Simulation summary

According to Boltzmann equation in r²SCAN+rVV10, with Mg's mass set to 118.7, chalcopyrite MgSnAs2 in I-42d, tetragonal (temperature: 300, mass of: Mg, mass: 118.7) has a mean lattice thermal conductivity at 300 K by the Boltzmann equation in r2SCAN, with one element's mass changed of 11.58 W/(m K), a lattice thermal conductivity in its best direction at 300 K by the Boltzmann equation in r2SCAN, with one element's mass changed of 12.17 W/(m K), a lattice thermal conductivity in its worst direction at 300 K by the Boltzmann equation in r2SCAN, with one element's mass changed of 11.28 W/(m K), a ratio of the best direction's lattice thermal conductivity to the worst's at 300 K by the Boltzmann equation in r2SCAN, with one element's mass changed of 1.08, a mean lattice thermal conductivity with one isotope of each element at 300 K by the Boltzmann equation in r2SCAN, with one element's mass changed of 11.94 W/(m K) and a mean width of the phonons, as a share of their frequency, at 300 K by the Boltzmann equation in r2SCAN, with one element's mass changed of 1.00 %.
At the Boltzmann equation in r²SCAN, with Si's mass set to 300 level, the calcium silicide Ca2Si in Fm-3m, cubic (temperature: 300, mass of: Si, mass: 300.0) shows a mean lattice thermal conductivity at 300 K by the Boltzmann equation in r2SCAN, with one element's mass changed of 4.18 W/(m K), a lattice thermal conductivity in its best direction at 300 K by the Boltzmann equation in r2SCAN, with one element's mass changed of 4.18 W/(m K), a lattice thermal conductivity in its worst direction at 300 K by the Boltzmann equation in r2SCAN, with one element's mass changed of 4.18 W/(m K), a ratio of the best direction's lattice thermal conductivity to the worst's at 300 K by the Boltzmann equation in r2SCAN, with one element's mass changed of 1.00, a mean lattice thermal conductivity with one isotope of each element at 300 K by the Boltzmann equation in r2SCAN, with one element's mass changed of 4.24 W/(m K) and a mean width of the phonons, as a share of their frequency, at 300 K by the Boltzmann equation in r2SCAN, with one element's mass changed of 2.27 %.